First-principles data

At the DFT-r2SCAN level, CoNiH2 (R-3m, rhombohedral) shows a magnetic moment of 1.37 μB/formula unit. According to DFT-r2SCAN, Li2SiO3 (Aem2, orthorhombic) has a total spin moment per formula unit of 0.00 μB. According to DFT-HSE06, Mn2HfMoO8 (Cmmm, orthorhombic) (remark: another spin order may be lower) has a total magnetic moment of 8.00 μB per formula unit. According to DFT-r2SCAN, TiZn2In (P4/mmm, tetragonal) has a net moment of 0.00 μB/formula unit. At the DFT-PBEsol level, Sr2MnO3Cl (P4/nmm, tetragonal) shows a total magnetization per formula unit of 4.00 μ_B. According to DFT-PBE, NiPt (R-3m) has a total spin moment of 0.99 μB per formula unit. At the PBE0 level, D022 TaPd3 shows a magnetic moment of 0.00 μB/formula unit. According to optB88-vdW, Cs2MnFeS4 (Imm2) (remark: not the ground state) has a net magnetic moment of 4.25 μB/formula unit. According to DFT-PBEsol, RbAlSi2O6 (C2221, orthorhombic) has a magnetic moment of 0.00 μB per formula unit. According to rMS-RPBEl, TaFeAgO6 (P312, trigonal) (remark: another spin order may be lower) has a total magnetization per formula unit of 2.37 μ_B. According to DFT-r2SCAN, ScGa7N8 (Cm, monoclinic) has a net moment per formula unit of 0.00 μB. According to r2SCAN+rVV10, Ag4Hg3Sn2Se9 (P1, triclinic) has a total spin moment per formula unit of 0.00 μB. At the v2-sregTM level, Co5Ge3 (Cmmm, orthorhombic) (remark: other calculations of this phase find no net moment) shows a total spin moment of 1.12 μB/formula unit. According to DFT-r2SCAN, MgCd2CuO4 (P3m1, trigonal) (remark: another spin order may be lower) has a total magnetic moment of 1.00 μB/formula unit. At the r2SCANh level, BaTa6O16 (Amm2, orthorhombic) shows a total magnetic moment of 0.00 μB per formula unit. According to DFT-r2SCAN, Fe4CoBe2Si (I4/mcm, tetragonal) has a net moment per formula unit of 11.33 μB. According to r2SCANh, ZnHf4N3 (P63/mmc, hexagonal) has a total magnetic moment of 0.00 μB/formula unit. At the r2SCAN+rVV10 level, PrAgAs2 (Pnma, orthorhombic) (remark: 4f moments left out) shows a net magnetic moment of 0.00 μB per formula unit. According to HSE06+D3, Pb4SnTeS4 (R3m, rhombohedral) has a magnetic moment per formula unit of 0.00 μB. According to r2SCAN+D3, Lu2PtH2Se (P-6m2, hexagonal) has a total spin moment per formula unit of 0.00 μB. At the DFT-r2SCAN level, Ti3SnN2 (P63/mmc) shows a M_tot of 0.00 μB per formula unit. At the DFT-r2SCAN level, LaCu2Ga2 (I4/mmm, tetragonal) shows a magnetic moment per formula unit of 0.00 μB. According to DFT-r2SCAN, LaNiCu (P-6m2, hexagonal) has a total spin moment per formula unit of 0.00 μB. According to DFT-r2SCAN, Pd3Pb2As (Cmc21, orthorhombic) has a net magnetic moment of 0.00 μB/formula unit.